Calculated properties

Hg5 Se1 Te4 (R3m) by r2SCAN+rVV10 => magnetic moment 0.00 μB/formula unit
MnV2O7 (C2/m) by r2SCAN+U => magnetic moment per formula unit 0.00 μB
CN2S2Br2 (P21/m) by r2SCAN+D4 => magnetic moment 0.00 μB per formula unit
pyrochlore Nd₂Zr₂O₇ by DFT (r2SCAN) (remark: 4f moments left out) => net magnetic moment 0.00 μB/formula unit
SrCoNO2 (P4/mmm) by DFT-PBEsol => net magnetic moment 0.36 μB per formula unit
Ba2SrNiP3 (Cmce) by DFT-PBE => magnetic moment 0.00 μB/formula unit
K3Ba70(BO3)24P23 (P-3m1) by DFT (r2SCAN) => magnetic moment per formula unit 0.00 μB
Cu1 O4 Sn3 (P4mm) by DFT (LDA) (remark: doubtful: the run may have ended in a false, metastable or unconverged electronic or spin state) => magnetic moment per formula unit 0.30 μB
C2 Na1 O6 Rb2 (R-3m) by DFT (r2SCAN) => total spin moment 1.00 μB per formula unit
Ti2NbCu6Al3 (P4/mmm) by DFT (r2SCAN) (remark: another spin order may be lower) => magnetic moment 1.78 μB per formula unit
CeThO4 (R-3m) by DFT (r2SCAN) => total spin moment 0.00 μB/formula unit
Ni2Co3 (I4/mmm) by DFT (LDA) (remark: another spin order may be lower) => total magnetic moment per formula unit 6.08 Bohr magnetons
Ce1 N2 Sr1 (R-3m) by DFT (r2SCAN) => magnetic moment 0.00 μB per formula unit
γ-CuBr by HSEsol => magnetic moment 0.00 μB/formula unit
Co2 Mg1 Nb1 (Fm-3m) by mBEEF (remark: other calculations of this phase find no net moment) => magnetic moment 1.09 μB/formula unit
Ag1 Cu3 Ni1 (R3m) by DFT-PBEsol => net magnetic moment 0.16 μB/formula unit
Pt1 Si1 V1 (P6₃/mmc) by TM (remark: other calculations of this phase find no net moment) => total spin moment per formula unit 0.87 μB
Cr2 F12 V3 (P2) by r2SCAN+U => magnetic moment 0.00 μB per formula unit
YMn6Sn3SiGe2 (P-6m2) by DFT (r2SCAN) (remark: another spin order may be lower) => total magnetic moment 13.91 μB per formula unit
Co4 Mn2 Nb1 Ta1 (P4/mmm) by DFT (r2SCAN) => magnetic moment 12.04 μB per formula unit
La1 Sn1 Zn1 (P6₃/mmc) by DFT (r2SCAN) => total magnetic moment 0.00 μB/formula unit
Cl2 N3 Ru1 (C2/m) by r2SCAN+rVV10 => magnetic moment 0.00 μB/formula unit
NaZrSe2 (R-3m) by r2SCAN+rVV10 => magnetic moment 0.00 μB/formula unit
Ba3 Nd4 O9 (Cc) by DFT (r2SCAN) (remark: 4f moments left out) => total spin moment 0.00 μB per formula unit